Simulation summary

r2SCAN meta-GGA run on orthorhombic HfZnGaAl [Pmmm] finished: plasma frequency = 6.02 eV, rms Fermi velocity = 10.0 ×10⁵ m/s, resistivity times mean free path = 14.4 ×10⁻¹⁶ Ω m², lowest plasma frequency = 5.92 eV, highest plasma frequency = 6.20 eV, resistivity times mean free path along best axis = 13.9 ×10⁻¹⁶ Ω m²
r2SCAN meta-GGA run on tetragonal Ba₂NiGa₇ [P-4m2] finished: plasma frequency = 3.99 eV, rms Fermi velocity = 5.00 ×10⁵ m/s, resistivity times mean free path = 17.8 ×10⁻¹⁶ Ω m², lowest plasma frequency = 3.10 eV, highest plasma frequency = 4.37 eV, resistivity times mean free path along best axis = 14.8 ×10⁻¹⁶ Ω m²
r2SCAN meta-GGA run on monoclinic BaIn₂Sn₃ [C2/m] finished: plasma frequency = 3.88 eV, rms Fermi velocity = 6.42 ×10⁵ m/s, resistivity times mean free path = 22.3 ×10⁻¹⁶ Ω m², lowest plasma frequency = 3.34 eV, highest plasma frequency = 4.19 eV, resistivity times mean free path along best axis = 20.2 ×10⁻¹⁶ Ω m²
r2SCAN meta-GGA run on Y6Mg23Au [Fm-3m] finished: plasma frequency = 2.35 eV, rms Fermi velocity = 2.55 ×10⁵ m/s, resistivity times mean free path = 25.8 ×10⁻¹⁶ Ω m²
r²SCAN+rVV10 run on rhombohedral YIn₃Te₄ [R-3m] finished: plasma frequency = 1.74 eV, rms Fermi velocity = 4.36 ×10⁵ m/s, resistivity times mean free path = 74.6 ×10⁻¹⁶ Ω m², lowest plasma frequency = 1.00 eV, highest plasma frequency = 2.01 eV, resistivity times mean free path along best axis = 57.7 ×10⁻¹⁶ Ω m²
r2SCAN meta-GGA run on tetragonal MnCoSn₄ [I4/m] finished: plasma frequency = 2.76 eV, rms Fermi velocity = 5.31 ×10⁵ m/s, resistivity times mean free path = 37.7 ×10⁻¹⁶ Ω m², lowest plasma frequency = 2.59 eV, highest plasma frequency = 3.08 eV, resistivity times mean free path along best axis = 30.3 ×10⁻¹⁶ Ω m²
r2SCAN meta-GGA run on monoclinic Ti₅TaC₃ [C2/m] finished: plasma frequency = 3.26 eV, rms Fermi velocity = 3.19 ×10⁵ m/s, resistivity times mean free path = 15.8 ×10⁻¹⁶ Ω m², lowest plasma frequency = 2.97 eV, highest plasma frequency = 3.57 eV, resistivity times mean free path along best axis = 13.0 ×10⁻¹⁶ Ω m²
r2SCAN meta-GGA run on La10Ga3Bi3 [P-62m] finished: plasma frequency = 1.54 eV, rms Fermi velocity = 1.90 ×10⁵ m/s, resistivity times mean free path = 41.7 ×10⁻¹⁶ Ω m², lowest plasma frequency = 1.10 eV, highest plasma frequency = 1.72 eV, resistivity times mean free path along best axis = 34.7 ×10⁻¹⁶ Ω m²
r2SCAN meta-GGA run on tetragonal Ba₂NiPdN [P4/mmm] finished: plasma frequency = 3.05 eV, rms Fermi velocity = 4.90 ×10⁵ m/s, resistivity times mean free path = 26.4 ×10⁻¹⁶ Ω m², lowest plasma frequency = 1.83 eV, highest plasma frequency = 4.61 eV, resistivity times mean free path along best axis = 11.7 ×10⁻¹⁶ Ω m²
r2SCAN meta-GGA run on Hf2VAl3 [R-3m] finished: plasma frequency = 1.39 eV, rms Fermi velocity = 2.19 ×10⁵ m/s, resistivity times mean free path = 64.5 ×10⁻¹⁶ Ω m², lowest plasma frequency = 1.21 eV, highest plasma frequency = 1.69 eV, resistivity times mean free path along best axis = 47.5 ×10⁻¹⁶ Ω m²
r2SCAN meta-GGA run on orthorhombic TiTaPt₂ [Cmmm] finished: plasma frequency = 5.22 eV, rms Fermi velocity = 5.81 ×10⁵ m/s, resistivity times mean free path = 11.3 ×10⁻¹⁶ Ω m², lowest plasma frequency = 4.03 eV, highest plasma frequency = 5.78 eV, resistivity times mean free path along best axis = 9.25 ×10⁻¹⁶ Ω m²
r2SCAN meta-GGA run on orthorhombic YZrIn₂ [Pmmm] finished: plasma frequency = 3.73 eV, rms Fermi velocity = 5.02 ×10⁵ m/s, resistivity times mean free path = 19.6 ×10⁻¹⁶ Ω m², lowest plasma frequency = 2.83 eV, highest plasma frequency = 4.38 eV, resistivity times mean free path along best axis = 13.9 ×10⁻¹⁶ Ω m²
r²SCAN+rVV10 run on tetragonal BaBi₄O₆Cl₂ [I4/mmm] finished: plasma frequency = 0.81 eV, rms Fermi velocity = 2.35 ×10⁵ m/s, resistivity times mean free path = 233 ×10⁻¹⁶ Ω m², lowest plasma frequency = 0.17 eV, highest plasma frequency = 0.99 eV, resistivity times mean free path along best axis = 157 ×10⁻¹⁶ Ω m²
r2SCAN meta-GGA run on orthorhombic ZrAl [Pbcm] finished: plasma frequency = 2.25 eV, rms Fermi velocity = 2.65 ×10⁵ m/s, resistivity times mean free path = 27.4 ×10⁻¹⁶ Ω m², lowest plasma frequency = 1.81 eV, highest plasma frequency = 2.95 eV, resistivity times mean free path along best axis = 16.7 ×10⁻¹⁶ Ω m²
r2SCAN meta-GGA run on CaZrIr4 [F-43m] finished: plasma frequency = 2.39 eV, rms Fermi velocity = 3.02 ×10⁵ m/s, resistivity times mean free path = 29.4 ×10⁻¹⁶ Ω m²
r2SCAN meta-GGA run on tetragonal Zn₂Ga₂Bi [I4/mmm] finished: plasma frequency = 8.13 eV, rms Fermi velocity = 12.1 ×10⁵ m/s, resistivity times mean free path = 9.69 ×10⁻¹⁶ Ω m², lowest plasma frequency = 5.76 eV, highest plasma frequency = 9.08 eV, resistivity times mean free path along best axis = 7.97 ×10⁻¹⁶ Ω m²
r2SCAN meta-GGA run on orthorhombic Pd₃Pt₂Sb [Cmmm] finished: plasma frequency = 4.56 eV, rms Fermi velocity = 4.46 ×10⁵ m/s, resistivity times mean free path = 11.6 ×10⁻¹⁶ Ω m², lowest plasma frequency = 4.23 eV, highest plasma frequency = 4.98 eV, resistivity times mean free path along best axis = 10.4 ×10⁻¹⁶ Ω m²
r2SCAN meta-GGA run on tetragonal Mg₃Ag₄Ga [I4/mmm] finished: plasma frequency = 6.64 eV, rms Fermi velocity = 11.8 ×10⁵ m/s, resistivity times mean free path = 13.7 ×10⁻¹⁶ Ω m², lowest plasma frequency = 5.05 eV, highest plasma frequency = 7.31 eV, resistivity times mean free path along best axis = 11.5 ×10⁻¹⁶ Ω m²
r2SCAN meta-GGA run on tetragonal MgAg₉In₂ [P4/mmm] finished: plasma frequency = 7.30 eV, rms Fermi velocity = 11.6 ×10⁵ m/s, resistivity times mean free path = 11.2 ×10⁻¹⁶ Ω m², lowest plasma frequency = 6.36 eV, highest plasma frequency = 7.73 eV, resistivity times mean free path along best axis = 10.2 ×10⁻¹⁶ Ω m²
r2SCAN meta-GGA run on tetragonal Hf₄TiCu [P4/mmm] finished: plasma frequency = 2.67 eV, rms Fermi velocity = 2.68 ×10⁵ m/s, resistivity times mean free path = 20.1 ×10⁻¹⁶ Ω m², lowest plasma frequency = 2.60 eV, highest plasma frequency = 2.82 eV, resistivity times mean free path along best axis = 19.6 ×10⁻¹⁶ Ω m²
r²SCAN+rVV10 run on tetragonal Ta₂S₈I [I422] finished: plasma frequency = 1.39 eV, rms Fermi velocity = 4.86 ×10⁵ m/s, resistivity times mean free path = 134 ×10⁻¹⁶ Ω m², lowest plasma frequency = 0.21 eV, highest plasma frequency = 2.39 eV, resistivity times mean free path along best axis = 45.9 ×10⁻¹⁶ Ω m²
r2SCAN meta-GGA run on orthorhombic TiTa₅Ru₆ [Immm] finished: plasma frequency = 3.82 eV, rms Fermi velocity = 3.29 ×10⁵ m/s, resistivity times mean free path = 12.4 ×10⁻¹⁶ Ω m², lowest plasma frequency = 3.39 eV, highest plasma frequency = 4.21 eV, resistivity times mean free path along best axis = 9.21 ×10⁻¹⁶ Ω m²
r2SCAN meta-GGA run on tetragonal BaCoAl₆ [P4/mmm] finished: plasma frequency = 4.44 eV, rms Fermi velocity = 5.80 ×10⁵ m/s, resistivity times mean free path = 15.0 ×10⁻¹⁶ Ω m², lowest plasma frequency = 3.18 eV, highest plasma frequency = 4.95 eV, resistivity times mean free path along best axis = 12.2 ×10⁻¹⁶ Ω m²
r2SCAN meta-GGA run on orthorhombic Sr₇Al₄Si₉ [Fmm2] finished: plasma frequency = 1.61 eV, rms Fermi velocity = 2.87 ×10⁵ m/s, resistivity times mean free path = 58.7 ×10⁻¹⁶ Ω m², lowest plasma frequency = 1.20 eV, highest plasma frequency = 1.97 eV, resistivity times mean free path along best axis = 43.8 ×10⁻¹⁶ Ω m²
r2SCAN meta-GGA run on NbCrMnGa [F-43m] finished: plasma frequency = 0.46 eV, rms Fermi velocity = 2.83 ×10⁵ m/s, resistivity times mean free path = 756 ×10⁻¹⁶ Ω m², spin polarisation of current = -96 %
r²SCAN+rVV10 run on monoclinic ordered Sr₀.₅Ca₀.₅Sb₂ [Pm] finished: plasma frequency = 1.28 eV, rms Fermi velocity = 3.72 ×10⁵ m/s, resistivity times mean free path = 129 ×10⁻¹⁶ Ω m², lowest plasma frequency = 0.75 eV, highest plasma frequency = 1.62 eV, resistivity times mean free path along best axis = 94.1 ×10⁻¹⁶ Ω m²
r2SCAN meta-GGA run on monoclinic NiRuTe₄ [P2₁/c] finished: plasma frequency = 0.69 eV, rms Fermi velocity = 2.16 ×10⁵ m/s, resistivity times mean free path = 274 ×10⁻¹⁶ Ω m², lowest plasma frequency = 0.69 eV, highest plasma frequency = 0.71 eV, resistivity times mean free path along best axis = 245 ×10⁻¹⁶ Ω m²
r2SCAN meta-GGA run on rhombohedral Ir₃Cu₂ [R-3m] finished: plasma frequency = 6.11 eV, rms Fermi velocity = 4.98 ×10⁵ m/s, resistivity times mean free path = 7.32 ×10⁻¹⁶ Ω m², lowest plasma frequency = 4.73 eV, highest plasma frequency = 6.69 eV, resistivity times mean free path along best axis = 6.26 ×10⁻¹⁶ Ω m²
r2SCAN meta-GGA run on monoclinic V₅Pt [C2/m] finished: plasma frequency = 4.62 eV, rms Fermi velocity = 4.12 ×10⁵ m/s, resistivity times mean free path = 10.4 ×10⁻¹⁶ Ω m², lowest plasma frequency = 4.11 eV, highest plasma frequency = 4.94 eV, resistivity times mean free path along best axis = 9.07 ×10⁻¹⁶ Ω m²
r²SCAN+rVV10 run on VHSe [P21/m] finished: plasma frequency = 0.95 eV, rms Fermi velocity = 2.13 ×10⁵ m/s, resistivity times mean free path = 126 ×10⁻¹⁶ Ω m², lowest plasma frequency = 0.42 eV, highest plasma frequency = 1.26 eV, resistivity times mean free path along best axis = 77.9 ×10⁻¹⁶ Ω m²
r2SCAN meta-GGA run on monoclinic Mg₂Mn₃CrS₈ [C2/m] finished: plasma frequency = 1.42 eV, rms Fermi velocity = 2.74 ×10⁵ m/s, resistivity times mean free path = 72.1 ×10⁻¹⁶ Ω m², lowest plasma frequency = 1.20 eV, highest plasma frequency = 1.66 eV, resistivity times mean free path along best axis = 49.3 ×10⁻¹⁶ Ω m²
r²SCAN+U run on orthorhombic CuMgO₂ [Cmmm] finished: plasma frequency = 0.88 eV, rms Fermi velocity = 1.11 ×10⁵ m/s, resistivity times mean free path = 87.4 ×10⁻¹⁶ Ω m², lowest plasma frequency = 0.21 eV, highest plasma frequency = 1.18 eV, resistivity times mean free path along best axis = 48.5 ×10⁻¹⁶ Ω m²